Simulation summary

Na4PbO4 in P-1, no. 2, Pb-on-Na antisite defect, site 2i at 0.24 0.98 0.57 | r2SCAN with HSE06 band edges (remark: further charges may be stable) | 300 K emission peak width (FWHM) for capture of a CBM electron by the +2 charge state: 0.50 eV
BaCaMgBi2 in Cmc2_1, no. 36, at 300 K | r2SCAN+rVV10 | cubic anharmonicity of the forces at classical thermal amplitudes as a percentage of the harmonic term: 19 | percentage of the inverse lifetime of heat-carrying phonons due to four-phonon collisions: 10 | Wigner coherence term as a percentage of total κL: 4
Li4CaB10O16(OH)4 in Pnc2, no. 30 | DFT-r2SCAN | energy above the convex hull: 2 meV per atom | E_coh per atom: 5.92 eV per atom | volumetric mass density: 2.44 g cm⁻³
ZnIn2TeS3 in P2/m, no. 10 | r2SCAN+rVV10 | average vibrational frequency of the zinc atoms: 142 cm⁻¹ | average vibrational frequency of the indium atoms: 119 cm⁻¹ | average vibrational frequency of the tellurium atoms: 112 cm⁻¹ | average vibrational frequency of the sulfur atoms: 240 cm⁻¹
TiPtP in P-62m, no. 189 | DFT-r2SCAN | slope of ln(magnetic moment) vs. ln(volume): 2.70 | bulk modulus under hydrostatic loading: 189 GPa
Nb2TaV2Al in C2/m, no. 12, +4.5% shear strain between [001] and [010] | DFT-PBEsol | density of states N(E) averaged over approximately EF ± 0.2 eV: 0.942 states/eV per atom | strain energy Es: 7.306 meV per atom | shear stress σs: 3.291 GPa
C8HKN4O2 in P2_1/c, no. 14 | r2SCAN+rVV10 shifted to the HSE06 gap | RI at 589 nm (vibration direction 33° from a): 1.54 | RI at 589 nm (along b): 2.17 | n at 589 nm along the indicatrix axis 27° from the crystallographic c axis: 2.88
Mn5(PO4)2(P2O7)2 in P2_1/c, no. 14 | DFT-HSE06 | largest unsigned sphere-projected magnetic moment among manganese sites: 3.78 Bohr magnetons
BiNiV2O8 in P-3m1, no. 164 | r2SCAN+U | calculated E_gap: 0.23 eV
In2GaP3 in R3, neutral Ga vacancy (site 1 of 2), 24-atom cell, from the pure elements | DFT-PBEsol (remark: doubtful) | defect formation enthalpy ΔHf: 4.28 eV
Pb2CuNpO6 in C2/m, no. 12 | DFT-r2SCAN | DOS effective mass md* of the conduction band: 6.0 m_e | Nc at room temperature: 3.7e+20 cm⁻³ | energy distance to the next-lowest conduction band with the same spin orientation: 0.58 eV | hole effective mass: 3.1 m_e | hole density-of-states effective mass: 2.8 m_e | Nv at room temperature: 1.2e+20 cm⁻³
Sr2FeNpO6 in P21/c | r2SCAN+U | site-resolved magnetic moment (Fe): 3.38 Bohr magnetons | site-resolved magnetic moment (Np): 1.14 Bohr magnetons